{"compound": "Ca2 Rh4 Sn3", "space_group": "Cmce", "method": "r²SCAN", "density of states at the Fermi energy including spin-orbit interaction [per eV per atom]": 0.40}
{"compound": "Pd1 Pt2 Zn8", "space_group": "Immm", "method": "r²SCAN", "density of states at the Fermi energy including spin-orbit interaction [per eV per atom]": 0.26}
{"compound": "Mo1 Nb3 Ta2", "space_group": "Cmmm", "method": "r²SCAN", "density of states at the Fermi energy including spin-orbit interaction [per eV per atom]": 1.19}
{"compound": "V3Te4Se2", "space_group": "C2/m", "method": "r2SCAN+rVV10", "density of states at the Fermi energy including spin-orbit interaction [per eV per atom]": 0.37}
{"compound": "Ta1 Te3", "space_group": "Cmcm", "method": "r2SCAN+rVV10", "density of states at the Fermi energy including spin-orbit interaction [per eV per atom]": 0.43}
{"compound": "Cr1 Sn2 Ti6", "space_group": "P-62m", "method": "r²SCAN", "density of states at the Fermi energy including spin-orbit interaction [per eV per atom]": 0.42}
{"compound": "Au4 La2 Zn5", "space_group": "Fmmm", "method": "r²SCAN", "density of states at the Fermi energy including spin-orbit interaction [per eV per atom]": 0.39}
{"compound": "Ir1 Yb1", "space_group": "Pm-3m", "method": "r²SCAN", "density of states at the Fermi energy including spin-orbit interaction [per eV per atom]": 4.16}
{"compound": "Li3Ce2PaS6", "space_group": "C2/m", "method": "r²SCAN", "density of states at the Fermi energy including spin-orbit interaction [per eV per atom]": 0.54}
{"compound": "TiIrAl5", "space_group": "P4/mmm", "method": "r²SCAN", "density of states at the Fermi energy including spin-orbit interaction [per eV per atom]": 0.41, "cohesive energy per atom with spin-orbit coupling (SOC) [eV per atom]": 4.74}
{"compound": "Au1 Mn4 N2 Ni1", "space_group": "P-6m2", "method": "r²SCAN", "density of states at the Fermi energy including spin-orbit interaction [per eV per atom]": 0.35}
{"compound": "Ca1 Ir2 Si2", "space_group": "P4/nmm", "method": "r²SCAN", "density of states at the Fermi energy including spin-orbit interaction [per eV per atom]": 0.39, "cohesive energy per atom with spin-orbit coupling (SOC) [eV per atom]": 5.79}